Calculated properties

formula, space group, theory, result
PuTiO3Cl, C2/m, r2SCAN+U, nearest-neighbour Ti–O distance 1.86 angstrom; nearest-neighbour Pu–O distance 2.24 angstrom; nearest-neighbour Pu–Cl distance 2.95 angstrom
SrHfO3, Imma, r2SCAN meta-GGA, nearest-neighbour Hf–O distance 2.08 angstrom; nearest-neighbour Sr–O distance 2.51 angstrom
hexagonal CePuH2Cl4, No. 187, r2SCAN+rVV10, nearest-neighbour Ce–H distance 2.26 angstrom; nearest-neighbour Pu–H distance 2.26 angstrom; nearest-neighbour Pu–Cl distance 2.86 angstrom; nearest-neighbour Ce–Cl distance 2.89 angstrom
tetragonal Rh5CuZn4, No. 123, r2SCAN meta-GGA, nearest-neighbour Rh–Cu distance 2.56 angstrom; nearest-neighbour Rh–Zn distance 2.58 angstrom
La2Pd4BiAs3, P-4m2, r2SCAN meta-GGA, nearest-neighbour Pd–As distance 2.44 angstrom; nearest-neighbour Pd–Bi distance 2.74 angstrom; nearest-neighbour La–As distance 3.28 angstrom
Hf2ZrSe, Cmcm, r2SCAN meta-GGA, nearest-neighbour Hf–Se distance 2.73 angstrom; nearest-neighbour Zr–Se distance 2.87 angstrom
MgAs2, I4122, r2SCAN meta-GGA, As–As nearest-neighbor distance 2.46 angstrom; nearest-neighbour Mg–As distance 2.67 angstrom
monoclinic ZrMn5P3, No. 11, r2SCAN meta-GGA, nearest-neighbour Mn–P distance 2.29 angstrom; nearest-neighbour Zr–P distance 2.74 angstrom
PbCl2-type thorium disulphide, -, r2SCAN meta-GGA, nearest-neighbour Th–S distance 2.82 angstrom
monoclinic Pb5AuCl12, No. 12, r2SCAN+rVV10, nearest-neighbour Au–Cl distance 2.45 angstrom; nearest-neighbour Pb–Cl distance 2.75 angstrom
orthorhombic La2Ni3, No. 64, r2SCAN meta-GGA, Ni–Ni nearest-neighbor distance 2.48 angstrom; nearest-neighbour La–Ni distance 2.92 angstrom
Li2PaO3, Cmmm, r2SCAN meta-GGA, nearest-neighbour Li–O distance 1.88 angstrom; nearest-neighbour Pa–O distance 2.26 angstrom
BaCaAsCl, R3m, r2SCAN+rVV10, nearest-neighbour Ca–As distance 2.93 angstrom; nearest-neighbour Ba–As distance 3.17 angstrom; nearest-neighbour Ca–Cl distance 3.19 angstrom
triclinic BiMn(BO3)2, No. 2, r2SCAN+U, nearest-neighbour B–O distance 1.35 angstrom; nearest-neighbour Mn–O distance 1.94 angstrom; nearest-neighbour Bi–O distance 2.36 angstrom
rhombohedral AgIrTe2, No. 166, r2SCAN+rVV10, nearest-neighbour Ag–Te distance 2.65 angstrom; nearest-neighbour Ir–Te distance 2.65 angstrom
tetragonal CoNi2InC, No. 123, r2SCAN meta-GGA, nearest-neighbour Co–C distance 1.90 angstrom; nearest-neighbour Ni–C distance 1.93 angstrom; nearest-neighbour Ni–In distance 2.71 angstrom
MgIn2Sn6, C2/m, r2SCAN meta-GGA, nearest-neighbour In–Sn distance 2.81 angstrom; nearest-neighbour Mg–Sn distance 2.91 angstrom
β-beryllium diiodide, -, r2SCAN+rVV10, nearest-neighbour Be–I distance 2.40 angstrom
ScRhIrSi2, I-4m2, r2SCAN meta-GGA, Si–Si nearest-neighbor distance 2.33 angstrom; nearest-neighbour Ir–Si distance 2.36 angstrom; nearest-neighbour Rh–Si distance 2.36 angstrom; nearest-neighbour Sc–Si distance 3.05 angstrom
monoclinic KSrVSe4, No. 11, r2SCAN+rVV10, nearest-neighbour V–Se distance 2.26 angstrom; nearest-neighbour Sr–Se distance 3.11 angstrom; nearest-neighbour K–Se distance 3.34 angstrom
orthorhombic Y7Ru2Te2, No. 44, r2SCAN meta-GGA, nearest-neighbour Y–Ru distance 2.83 angstrom; nearest-neighbour Y–Te distance 3.13 angstrom
Pd4PtCu5, P4/mmm, r2SCAN meta-GGA, nearest-neighbour Pd–Cu distance 2.58 angstrom; nearest-neighbour Pt–Cu distance 2.59 angstrom
K4BiPu3O12, I4/mmm, r2SCAN meta-GGA, nearest-neighbour Pu–O distance 1.98 angstrom; nearest-neighbour Bi–O distance 2.28 angstrom; nearest-neighbour K–O distance 3.04 angstrom
rhombohedral Sr3Ca2Al9, No. 166, r2SCAN meta-GGA, Al–Al nearest-neighbor distance 2.68 angstrom; nearest-neighbour Ca–Al distance 3.16 angstrom; nearest-neighbour Sr–Al distance 3.37 angstrom